Calculated properties

Formula	Space group	System	Method	Result
C13H15N3O8	P-1, no. 2	-	r²SCAN+rVV10	energy of formation -0.50 eV/atom
Ge3N4	P31c, no. 159	neutral nitrogen vacancy (VN), Wyckoff 6c, x = 0.0, y = 0.68, z = 0.04, nitrogen-rich	DFT-r2SCAN	defect formation energy 3.10 eV
Zn3P2S8	P-4n2, no. 118	arsenic-for-sulfur substitution (AsS), 8i site at (0.02, 0.75, 0.86), under the growth conditions most favorable for the defect	r²SCAN with HSE06 band edges	formation energy with Fermi level at valence band top (charge +3) 1.61 eV; formation energy with Fermi level at valence band top (charge +2) 1.43 eV; formation energy with Fermi level at valence band top (charge +1) 1.51 eV; formation energy with Fermi level at valence band top (charge 0) 2.17 eV; formation energy with Fermi level at valence band top (charge -1) 3.62 eV
Ti6IrGa	Pm-3, no. 200	-	DFT-r2SCAN	reflectance (450 nm) 52 %; reflectance (550 nm) 59 %; reflectance (633 nm) 61 %; reflectance (650 nm) 61 %